Simulation summary

formula	space group	theory	remark	result
OsO2	P42/mnm	DFT-LDA	-	volume of the conventional unit cell (Z = 2) 62.82 Å³
rhombohedral NbSc	R-3m	DFT (PBE)	-	volume of the unit cell (hexagonal axes, 6 atoms) 122.6 Å³
tetragonal Au2IrCd3	P4/mmm	rMS-RPBEl	doubtful: it relaxed to a cell whose proportions differ from the given one's by over 8%	volume of the conventional unit cell (6 atoms) 106.9 Å³
monoclinic NiCoSr2Ge2N	Cm	DFT (r2SCAN)	-	cell volume V 262.6 Å³; number of formula units Z 2; volume per atom 18.76 Å³
zircon-type VTmO4	-	r²SCAN+U	-	unit cell volume 307.0 Å³; number of formula units Z 4
monoclinic V3NbSe8	C2/m	DFT (r2SCAN)	-	cell volume 490.7 Å³; number of formula units Z 2
CaF2-type Ga2Pt	-	MACE-MPA-0 (machine-learned potential)	-	unit cell volume 216.9 Å³; number of formula units Z 4
monoclinic Te2S	C2	r²SCAN+rVV10	-	volume of the unit cell 179.7 Å³; number of atoms in the cell 6
cubic ZnAgZr6	Pm-3	PET-MAD-S 1.6 (machine-learned potential)	-	unit cell volume 168.0 Å³; number of formula units Z 1
In4AlSb5	Cm	PET-OMAD-S (machine-learned potential)	-	cell volume V 667.7 Å³; number of formula units Z 2
W(AsO3)(AsO4)	P3	r²SCAN+U	-	cell volume V (10 atoms) 148.0 Å³
monoclinic Fe21NaO32	C2	r²SCAN+U	-	cell volume (108 atoms) 1183 Å³
BaCoS2	P4/nmm	DFT (PBEsol)	-	conventional cell volume (Z = 2) 161.6 Å³
monoclinic Ta3Cs2I5Cl4	C2/m	rev-vdW-DF2	-	cell volume 1961 Å³; number of formula units Z 4
cubic InPdMgY	F-43m	DFT (r2SCAN)	-	conventional cell volume (Z = 4) 340.2 Å³
monoclinic C4N4O4Ge	P21/c	r²SCAN+D3(BJ)	-	unit-cell volume 730.3 Å³; number of atoms in the cell 52; volume per atom 14.04 Å³